- DyFeO3 orthoferrite: RPBE (remark: 4f moments left out) spin magnetic moment μS on the iron atom 3.61 Bohr magnetons
- tetragonal ferrous selenide: r²SCANh spin magnetic moment μS on the iron atom 3.28 Bohr magnetons
- beta-sodium ferrite: r²SCANh spin magnetic moment μS on the iron atom 3.67 Bohr magnetons; vs observed: ordered moment = 4.2 μB (β, for Fe, 290 K)